DFT results

[r2SCAN meta-GGA] Na₇US₆ (sodium uranium sulfide) [No. 146]: NN U–S separation = 2.64 Å, NN Na–S separation = 2.70 Å